First-principles data

Within r2SCAN, Pt2Cu3 (space group No. 166) is found to have a unit cell volume (hexagonal axes, Z = 3) of 198.9 Å³.
Hf2TiC3 (space group Immm) was studied in LDA, where its unit cell volume (Z = 2) equals 135.5 Å³ and its volume per atom equals 11.29 Å³.
Ba2Sn3Bi4 (space group No. 2) was studied in r2SCAN+rVV10, where its unit cell volume equals 318.1 Å³ and its number of atoms in the cell equals 9.
RuIrPtCu (space group No. 156) was studied in PET-MAD-S 1.6 (machine-learned potential), where its volume of the conventional unit cell (Z = 1) equals 55.44 Å³.
Within r2SCAN+U, Sr2MnSbO6 (space group No. 87) is found to have a cell volume V (20 atoms) of 249.8 Å³ and a volume per atom of 12.49 Å³.
Within PET-OMat-S (machine-learned potential), rubidium bisulfide (space group No. 160) is found to have a unit cell volume (hexagonal axes, 9 atoms) of 251.2 Å³ and a volume per atom of 27.91 Å³.
WTaAl10 (space group No. 149) was studied in PET-OMat-S (machine-learned potential), where its cell volume V (Z = 1) equals 190.0 Å³ and its volume per atom equals 15.83 Å³.
ZrRuFeSn (space group No. 216) was studied in MACE-MPA-0 (machine-learned potential), where its unit cell volume (Z = 4) equals 259.7 Å³ and its volume per atom equals 16.23 Å³.
Within LDA+U, BaPtWO6 (space group P312) is found to have a volume of the unit cell of 132.8 Å³ and a number of formula units Z of 1.
Within r2SCAN+D3(BJ)-ATM, LuScNb2O8 (space group No. 8) is found to have a volume of the unit cell of 340.3 Å³ and a number of atoms in the cell of 24.
In3GaO6 (space group R3) was studied in HSE06, where its cell volume (hexagonal axes, 30 atoms) equals 355.2 Å³.
Within r2SCAN+rVV10, CuGa5Se4 (space group No. 82) is found to have a volume of the conventional unit cell (Z = 2) of 488.6 Å³ and a volume per atom of 24.43 Å³.
KLuAlTaO6 (space group P4mm) was studied in PBE, where its unit cell volume (Z = 1) equals 119.6 Å³.
Within r2SCAN+U+rVV10, NaPbMnCl6 (space group No. 5) is found to have a cell volume V (18 atoms) of 465.8 Å³.
BaAg2As2 (space group No. 139) was studied in HSE06, where its unit cell volume (Z = 2) equals 235.9 Å³.
Within r2SCAN+U, CsMn4O8 (space group No. 12) is found to have a volume of the unit cell (Z = 2) of 421.5 Å³.